First-principles data

We ran DFT (r2SCAN) on a dilute Ag dopant in eta2-CuAl (C2/m) (remark: it replaces Al) and found that its solution energy at the solubility limit is 0.32 eV and its volume difference relative to the pure host is 2.5 Å³ per solute atom.
When a dilute Ni dopant in Pd3S (Cmcm) is calculated with DFT (r2SCAN) (remark: it replaces Pd), the solution energy at the solubility limit is 0.25 eV and the volume difference relative to the pure host is -4.6 Å³ per solute atom.
When a dilute In dopant in CsCl-type nickel monoaluminide is calculated with DFT (r2SCAN) (remark: it replaces Al), the solution energy at the solubility limit is 0.71 eV and the volume difference relative to the pure host is 7.3 Å³ per solute atom.
We ran DFT (r2SCAN) on a dilute Si solute in kagome FeSn (P6/mmm) (remark: it replaces Sn) and found that its solution energy at the solubility limit is 1.26 eV and its volume difference relative to the pure host is -10.1 Å³ per solute atom.
We ran DFT (r2SCAN) on dilute O replacing N (O(N)) in Ti4C3N (Pm-3m) and found that its solution energy at the solubility limit is 0.04 eV and its volume difference relative to the pure host is 0.6 Å³ per solute atom.
When a dilute O solute on C's site in rock-salt NbC (Fm-3m) is calculated with DFT (r2SCAN), the solution energy at the solubility limit is 0.35 eV and the volume difference relative to the pure host is 0.8 Å³ per solute atom.
When a dilute Cr dopant in C54 titanium disilicide is calculated with DFT (r2SCAN) (remark: it replaces Ti), the solution energy at the solubility limit is 0.51 eV, the volume difference relative to the pure host is -7.0 Å³ per solute atom and the magnetic moment of the solute atom is 1.0 μB.
We ran r2SCAN+rVV10 on a dilute Cu dopant in NiAs-type scandium monotelluride (remark: it replaces Te) and found that its solution energy at the solubility limit is 0.86 eV and its volume difference relative to the pure host is -5.8 Å³ per solute atom.
We ran DFT (r2SCAN) on a dilute Cu solute in CaGa4 (C2/m) (remark: it replaces Ga) and found that its solution energy at the solubility limit is -0.05 eV and its volume difference relative to the pure host is -7.5 Å³ per solute atom.